Task: estimate the r2SCAN result for Cd3O2(SO4) (P-1).
Answer: DOS effective mass m_d* of the conduction band 0.35 m_e, CB effective density of states at room temperature 5.2e+18 cm^-3, energy separation to the next conduction band 2.79 eV, hole effective mass 2.9 m_e, valence-band density-of-states effective mass 3.3 m_e and N_v at room temperature 1.5e+20 cm^-3

Q: What does r2SCAN give for CsRb2Pb2F7 (C2/m, monoclinic)?
A: The ⟨V_Bader⟩(Cs) is 37.0 Å^3, the ⟨V_Bader⟩(Rb) is 28.4 Å^3, the ⟨V_Bader⟩(Pb) is 21.5 Å^3 and the ⟨V_Bader⟩(F) is 18.1 Å^3.

Task: estimate the PBEsol+DMFT result for Mo4Au3O12 (Im-3) (-1% biaxial strain in the (001) plane).
Answer: calculated electronic band gap 0.00 eV

Task: estimate the HSEsol result for AlSi2B4O5N4(OH) (P-1, triclinic).
Answer: V/N 10.4 A^3/atom

Q: What does r²SCAN+rVV10 give for Ba3P2Se8 (P-3m1, trigonal)?
A: The B/G is 1.97, the longitudinal speed of sound is 3.49 km/s, the transverse acoustic velocity is 1.92 km/s, the mean acoustic wave velocity is 2.14 km/s, the characteristic Debye temperature Θ is 207 K and the minimum lattice thermal conductivity is 0.43 W/(m K).

Task: estimate the r²SCAN+U+rVV10 result for BiCrI6 (C2, monoclinic).
Answer: saturation magnetisation μ_0M_s 0.11 T

In the lab, Mg10Si3O14(OH)4 (superhydrous B, Pnnm) shows a formation enthalpy of -9328 kJ/mol (298 K, drop-solution calorimetry).
Task: estimate the HSE06+D3 result for Mg10Si3O14(OH)4 (Pnn2).
Answer: E_form -2.67 eV atom⁻¹

Task: estimate the r2SCAN result for SrGeV2O8 (C2/m, monoclinic).
Answer: distance to the convex hull 5 meV per atom, cohesive energy of the solid 5.72 eV atom⁻¹ and ρ 3.93 g/cc

Task: estimate the HSE06 result for Cs3MnF5 (I4/mcm, tetragonal).
Answer: maximum absolute local magnetic moment on Mn (atomic-sphere integration) 4.04 μ_B

Q: What does r2SCAN give for C4H12BKO12Sr (P1, triclinic)?
A: The E_g (r2SCAN, no SOC) is 4.89 eV.

Q: What does r2SCAN give for LaPdAl3 (I4mm, tetragonal)?
A: The Im ε_inter at ħω = 0.5 eV is 54, the Im ε_inter at ħω = 0.75 eV is 53, the Im ε_inter at ħω = 1 eV is 32, the Im ε_inter at ħω = 1.25 eV is 22, the Im ε_inter at ħω = 1.5 eV is 27 and the Im ε_inter at ħω = 2 eV is 19.

Task: estimate the r2SCAN result for Mn3FeCo4 (P4/mmm, tetragonal).
Answer: E_form -0.16 eV atom⁻¹

Q: What does r²SCAN+U give for CoMnAlO4 (P4_122, tetragonal)?
A: The energy separation to the next valence band of the same spin is 0.00 eV.

Task: estimate the r²SCAN+rVV10 result for SbICl6 (P-1).
Answer: distance to the convex hull 38 meV per atom, cohesive energy of the solid 2.23 eV atom⁻¹, ρ 3.03 g/cc and ΔE_f with SOC -0.715 eV atom⁻¹

Q: What does r²SCAN+rVV10 with HSE06 band edges give for a missing arsenic atom (v_As) in InAsS4 (I-4, tetragonal) (at the chemical potential limit most favorable to the defect) (remark: further charges may be stable)?
A: The defect formation energy of the +2 charge state for E_F at the valence band edge is 0.13 eV, the defect formation energy of the +1 charge state for E_F at the valence band edge is 0.06 eV, the defect formation energy of the 0 charge state for E_F at the valence band edge is 1.74 eV, the defect formation energy of the -1 charge state for E_F at the valence band edge is 3.15 eV, the defect formation energy of the -2 charge state for E_F at the valence band edge is 5.85 eV and the defect formation energy of the -3 charge state for E_F at the valence band edge is 8.07 eV.

Q: What does r2SCAN give for a 4H-SiC channel with an a-Hf0.5Mg0.5O1.09N0.27 dielectric (remark: a learned potential made the glass)?
A: The insulator mass density ρ is 6.85 g/cc and the high-frequency dielectric constant of the insulator is 4.06.

Q: What does LDA give for TlIrS2 (P6_3/mmc, hexagonal)?
A: The average DOS within approximately ±0.2 eV of the Fermi level is 0.260 states/eV per atom, the G_H is 25.78 GPa, the Young's modulus (Voigt–Reuss–Hill average) is 70.03 GPa, the elastic stiffness coefficient c11 is 147.9 GPa, the elastic stiffness coefficient c12 is 81.18 GPa and the elastic stiffness coefficient c13 is 66.14 GPa.

Task: estimate the r2SCAN result for NaNiTi2F11 (C2/m).
Answer: magnetic moment 0.13 μB per atom

Task: estimate the r²SCAN+rVV10 result for SrEuAuSb (F-43m, cubic).
Answer: saturation magnetisation μ_0M_s 0.70 T

Task: estimate the r²SCAN+rVV10 result for C12H12Eu2O16 (P-1, triclinic).
Answer: electron effective mass at 6° from the b axis 48 m_e

Q: What does r2SCAN give for ZrTiSe (P4/nmm, tetragonal)?
A: The shear modulus G is 43.1 GPa, the elastic modulus (E) is 111 GPa, the Poisson's coefficient ν is 0.28, the ρ is 6.06 g/cc, the bulk modulus −V(∂P/∂V) is 77.8 GPa and the universal elastic anisotropy index is 1.7.

Task: estimate the r2SCAN result for VMo5 (Cmmm, orthorhombic).
Answer: ħω_p (intraband, unscreened) 7.58 eV, minimum unscreened ħω_p over polarizations 7.36 eV, lowest plasmon excitation energy 11.15 eV, plasmonic figure of merit −ε′/ε″ at 633 nm 0.04, solar-weighted absorptance of an optically thick sample 34 % and visible light transmittance of a 10 nm film 14 %

Task: estimate the SG4 result for BaCa2Zn2MgCd (R3m).
Answer: V/N 29.7 A^3/atom

Q: What does LDA give for VMo2Si3C6 (P3m1, trigonal) (under uniaxial strain of +3% in the [1-100] direction, other dimensions fixed)?
A: The average DOS within approximately ±0.4 eV of the Fermi level is 0.338 states/eV per atom.

Q: What does r2SCAN give for Cs2BaPbF6 (P2_1/c, monoclinic)?
A: The E_form is -3.15 eV atom⁻¹.

Task: estimate the r²SCAN+rVV10 result for CuWNO6 (P-1, triclinic).
Answer: ρ 4.12 g/cc, formation energy ΔE_cp relative to the most competing phases 122 meV per atom and cohesive energy of the solid 5.02 eV atom⁻¹

Task: estimate the HSE06 result for TiVW (I4mm).
Answer: V/N 15.2 A^3/atom

Task: estimate the r2SCAN result for Ti2Ge (P-62m, hexagonal).
Answer: density of states at the Fermi energy 0.54 per eV per atom

Q: What does r2SCAN give for Na3SbS3 (P2_13, cubic)?
A: The average frequency weighted by the Na partial VDOS is 136 1/cm, the average frequency weighted by the Sb partial VDOS is 123 1/cm and the average frequency weighted by the S partial VDOS is 188 1/cm.

Task: estimate the r²SCAN + SOC result for holes in NdSF (P4/nmm).
Answer: 900 K Seebeck coefficient when doped to 1e+18 carriers per cubic centimeter 728 μV/K, 900 K Seebeck coefficient when doped to 1e+19 carriers per cubic centimeter 530 μV/K, 900 K Seebeck coefficient when doped to 1e+20 carriers per cubic centimeter 337 μV/K and 900 K Seebeck coefficient when doped to 1e+21 carriers per cubic centimeter 172 μV/K

Q: What does r²SCAN+rVV10 give for CsCaSbI6 (P312, trigonal)?
A: The size of the Ca NMR quadrupolar coupling C_Q is 0.017 MHz, the highest NQR transition frequency for Ca is 0.004 MHz, the zz component of the Sb electric-field-gradient tensor in its principal axis system is -0.66 ×10²¹ V/m², the (V_xx − V_yy)/V_zz at the Sb site is 0.00, the size of the Sb NMR quadrupolar coupling C_Q is 8.61 MHz and the highest NQR transition frequency for Sb is 2.58 MHz.

Q: What does r2SCAN give for Cr2FeC6Sb2Te2 (P-3m1) (remark: the magnetic order is undecided)?
A: The max. atomic moment is 3.32 μ_B, the saturation magnetisation μ_0M_s is 0.44 T, the absolute spin polarisation at the Fermi level is 34 % and the energy by which FM order is favored over the best competing order is 0.1 meV per magnetic atom.